| crystal | symmetry | method | remark | ΔHf [eV atom⁻¹] |
|---|---|---|---|---|
| GaMo2C MAX phase | P63/mmc, #194 | hybrid DFT (HSE06) | doubtful: it includes the strain energy of another functional's geometry | -0.1 |
| SnLaAl | I4/mmm, #139 | SevenNet-0 (machine-learned potential) | - | -0.6 |
| TaZrO4 | P21/c, #14 | DFT (r2SCAN) | - | -3.2 |
| Sn4Ge4SeSTe6 | P-1, #2 | PET-MAD-S 1.6 (machine-learned potential) | - | -0.2 |
| AgRhMg2 | Fm-3m, #225 | DFT (r2SCAN) | - | -0.4 |
| MgCuAs | P4/nmm | DFT (r2SCAN) | - | -0.4 |
| AsBi3Se2Te4 | Imm2, #44 | hybrid DFT (HSE06) | doubtful: it includes the strain energy of another functional's geometry | 0.0 |
| CdCaNaP | F-43m, #216 | SCAN+rVV10 | - | -0.5 |
| hafnium triselenide | P21/m, #11 | rev-vdW-DF2 | - | -1.0 |
| GaInCuTe4 | P222, #16 | hybrid DFT (HSE06) | doubtful: it includes the strain energy of another functional's geometry | -0.3 |
| BiThTe | P4/nmm | r²SCAN+rVV10 | - | -1.1 |
| UPb2Cl8 | C2/m, #12 | r²SCAN+rVV10 | - | -1.7 |
| Ni2Mg3Y | C2/m, #12 | DFT (r2SCAN) | - | -0.1 |
| NbSc2MgN4 | P2/m, #10 | DFT (r2SCAN) | - | -1.7 |
| Ag5Ca2 | Ibam, #72 | revTPSS | - | -0.2 |
| BaFeS2O8 | P-1, #2 | r²SCAN+U | - | -2.1 |
| InFrH4 | I41/amd, #141 | DFT (r2SCAN) | - | -0.1 |
| LaLuN2 | R-3m, #166 | vdW-DF-C09 | doubtful: it includes the strain energy of another functional's geometry | -1.9 |
| InAg2Mg3 | P4/mmm, #123 | DFT (r2SCAN) | - | -0.2 |
| Y3CeLi4Se8 | R-3m, #166 | DFT (r2SCAN) | - | -1.9 |
| Ni6HfSb | P4/mmm, #123 | DFT-PBEsol | - | -0.4 |
| Ti2Al3Y3O12 | Ia-3d, #230 | DFT (r2SCAN) | - | -3.5 |
| CrBiSe2 | R-3m, #166 | r²SCAN+rVV10 | - | -0.6 |
| Cd5Mg2S7 | R3m, #160 | PBEsol+D3(BJ) | - | -0.9 |
| InCuScY | F-43m, #216 | DFT (r2SCAN) | - | -0.4 |
| Pb2Ba2SbSe2Br | I4/mmm, #139 | optB88-vdW | - | -1.2 |
| BaMnCm2S5 | I4/mcm, #140 | DFT (r2SCAN) | - | -2.1 |
| TaLuMg2O6 | R3, #146 | r²SCAN+rVV10 | doubtful: it includes the strain energy of another functional's geometry | -3.4 |
| Ni2IrSr2 | Immm, #71 | LAK | doubtful: it includes the strain energy of another functional's geometry | -0.1 |
| Ca4K4AsP3 | I4mm, #107 | MS0 | doubtful: it includes the strain energy of another functional's geometry | -0.9 |
| Pt3MgLa2Ge4 | P-4m2, #115 | DFT (r2SCAN) | - | -1.0 |
| CoDy6Te2 | P-62m, #189 | r²SCAN+rVV10 | - | -0.8 |